BPS4 in I222, point defect Be_B
functional: HSE06 hybrid DFT
remark: further charges may be stable
transition level above valence band (0/-1): 0.66 eV
transition level below conduction band (0/-1): 2.43 eV

BaAgB3S6 in Cc
functional: r2SCAN meta-GGA
powder d: 7.76 pm/V
largest d with pump and harmonic polarised alike: 16.1 pm/V
Miller ratio: 0.173 pm/V